Na4LiInO4 in C2 was studied in DD-r²SCANH+SOC, where its calculated bandgap equals 3.53 eV.
A random alloy of Cu2Zn0.25Fe0.75SiS4 in Pmn21 was studied in DFT-HSE06, where its calculated bandgap equals 2.46 eV.